DFT results

Nb9Mo7 (space group Pm-3m)
functional: r2SCAN meta-GGA
interband contribution to ε2 at 0.5 eV: 61
interband contribution to ε2 at 0.75 eV: 32
interband contribution to ε2 at 1 eV: 27
interband contribution to ε2 at 1.25 eV: 27
interband contribution to ε2 at 1.5 eV: 26
interband contribution to ε2 at 2 eV: 20

Hf3RhPd2Al3 (space group P-62m)
functional: r2SCAN meta-GGA
interband contribution to ε2 at 0.5 eV: 56
interband contribution to ε2 at 0.75 eV: 51
interband contribution to ε2 at 1 eV: 43
interband contribution to ε2 at 1.25 eV: 27
interband contribution to ε2 at 1.5 eV: 22
interband contribution to ε2 at 2 eV: 17

La2PtAu (space group Amm2)
functional: r2SCAN meta-GGA
interband contribution to ε2 at 3 eV: 11
interband contribution to ε2 at 5 eV: 6.7

La2Mg4PtAu (space group Amm2)
functional: r2SCAN meta-GGA
interband contribution to ε2 at 0.5 eV: 56
interband contribution to ε2 at 0.75 eV: 42
interband contribution to ε2 at 1 eV: 30
interband contribution to ε2 at 1.25 eV: 25
interband contribution to ε2 at 1.5 eV: 25
interband contribution to ε2 at 2 eV: 21

Mg2InSi (space group P2_1/m)
functional: r2SCAN meta-GGA
interband contribution to ε2 at 0.5 eV: 30
interband contribution to ε2 at 0.75 eV: 27
interband contribution to ε2 at 1 eV: 34
interband contribution to ε2 at 1.25 eV: 34
interband contribution to ε2 at 1.5 eV: 28
interband contribution to ε2 at 2 eV: 34

Sc2RuGaC (space group P4/mmm)
functional: r2SCAN meta-GGA
interband contribution to ε2 at 0.5 eV: 23
interband contribution to ε2 at 0.75 eV: 13
interband contribution to ε2 at 1 eV: 14
interband contribution to ε2 at 1.25 eV: 16
interband contribution to ε2 at 1.5 eV: 22
interband contribution to ε2 at 2 eV: 18

ThTe2Cl2 (space group C2/m)
functional: r2SCAN+rVV10
interband contribution to ε2 at 3 eV: 2.7
interband contribution to ε2 at 5 eV: 4.2

BaIrSn2 (space group Cmcm)
functional: r2SCAN meta-GGA
interband contribution to ε2 at 0.5 eV: 39
interband contribution to ε2 at 0.75 eV: 29
interband contribution to ε2 at 1 eV: 19
interband contribution to ε2 at 1.25 eV: 15
interband contribution to ε2 at 1.5 eV: 14
interband contribution to ε2 at 2 eV: 11

La2PdCu3Zn4 (space group P-4m2)
functional: r2SCAN meta-GGA
interband contribution to ε2 at 0.5 eV: 125
interband contribution to ε2 at 0.75 eV: 74
interband contribution to ε2 at 1 eV: 45
interband contribution to ε2 at 1.25 eV: 32
interband contribution to ε2 at 1.5 eV: 21
interband contribution to ε2 at 2 eV: 12

Ba2IrAuN (space group P4/mmm)
functional: r2SCAN+rVV10
interband contribution to ε2 at 0.5 eV: 2.9
interband contribution to ε2 at 0.75 eV: 4.3
interband contribution to ε2 at 1 eV: 14
interband contribution to ε2 at 1.25 eV: 12
interband contribution to ε2 at 1.5 eV: 12
interband contribution to ε2 at 2 eV: 7.7

CaMgIn (space group P4/nmm)
functional: r2SCAN meta-GGA
interband contribution to ε2 at 0.5 eV: 38
interband contribution to ε2 at 0.75 eV: 20
interband contribution to ε2 at 1 eV: 15
interband contribution to ε2 at 1.25 eV: 27
interband contribution to ε2 at 1.5 eV: 29
interband contribution to ε2 at 2 eV: 20

Ba10Sb4O3 (space group I4/mmm)
functional: r2SCAN+rVV10
interband contribution to ε2 at 3 eV: 7.7
interband contribution to ε2 at 5 eV: 5.8